HfTiNbIn (P4mm) / DFT-HSE06 / unit cell volume: 78.87 Å³ / number of formula units Z: 1 / volume per atom: 19.72 Å³
VIr3 (I4/mmm) / DFT-r2SCAN / cell volume (Z = 2): 110.8 Å³ / volume per atom: 13.85 Å³
ZrNb₂W₃ (P4/mmm) / DFT-HSE06 / volume of the unit cell: 103.9 Å³ / number of atoms in the cell: 6
Sn₂Ta₂O₇ (P2₁/c) / DFT-r2SCAN / cell volume: 726.4 Å³ / number of formula units Z: 4
face-centered cubic metallic silver / DFT-PBE / cell volume (4 atoms): 71.38 Å³
CsNaPo (P4/nmm) / DFT-HSE06 / cell volume: 261.7 Å³ / number of formula units Z: 2 / volume per atom: 43.61 Å³
ZnSiN2 (R3m) / DFT-PBEsol / volume of the unit cell (hexagonal axes, 12 atoms): 125.1 Å³ / volume per atom: 10.43 Å³
NiGe (P63/mmc) / PET-OMat-S (machine-learned potential) / volume of the conventional unit cell: 56.59 Å³ / number of formula units Z: 2
B2 VRu (Pm-3m) / r2SCAN+rVV10 / unit-cell volume: 26.54 Å³ / number of formula units Z: 1
NaSnN (P6₃mc) / DFT-r2SCAN / volume of the conventional unit cell: 105.8 Å³ / number of atoms in the cell: 6
rock-salt rubidium chloride (Fm3̄m) / DFT-PBE / volume of the unit cell: 300.5 Å³ / number of formula units Z: 4 / volume per atom: 37.56 Å³
InAl₃BN₅ (Cm) / DFT-PBEsol / volume of the conventional unit cell: 205.3 Å³ / number of atoms in the cell: 20 / volume per atom: 10.27 Å³
GaAlAsBi (P3m1) / PET-OMAD-S (machine-learned potential) / volume of the conventional unit cell (Z = 1): 107.7 Å³ / volume per atom: 26.92 Å³
YFe₃Co₂ (P6/mmm) / DFT-r2SCAN / volume of the conventional unit cell (6 atoms): 87.06 Å³
BeCrO3 (Pnma) / r2SCAN+U / cell volume V (Z = 4): 174.2 Å³
NaCd₂ScSe₃S (Cm) / MACE-MPA-0+D3(BJ) (machine-learned potential) / cell volume: 451.4 Å³ / number of formula units Z: 2
Zn4AuCu (P4/mmm) / r2SCAN+rVV10 / conventional cell volume (Z = 1): 82.90 Å³
RbIrS₂ (R3m) / TM / cell volume (hexagonal axes): 250.9 Å³ / number of formula units Z: 3 / volume per atom: 20.91 Å³
Li2CSe3 (P63/mcm) / MACE-MPA-0 (machine-learned potential) (remark: doubtful: it relaxed to a cell whose proportions differ from the given one's by over 8%) / unit cell volume: 229.8 Å³ / number of formula units Z: 2
AgCd₂AlS₄ (I4̄2m) / r2SCANh / conventional cell volume (Z = 2): 371.5 Å³ / volume per atom: 23.22 Å³
CdSc2SiO6 (R3) / MACE-MPA-0 (machine-learned potential) / conventional cell volume (hexagonal axes): 663.1 Å³ / number of atoms in the cell: 60
AcZnPO (P4/nmm) / DFT-r2SCAN / conventional cell volume: 155.6 Å³ / number of atoms in the cell: 8
Tl₃TmTe₆ (Cm) / r2SCAN+rVV10 / unit cell volume (Z = 2): 671.4 Å³
B-tantalum(V) oxide / BLYP / cell volume: 355.0 Å³ / number of atoms in the cell: 28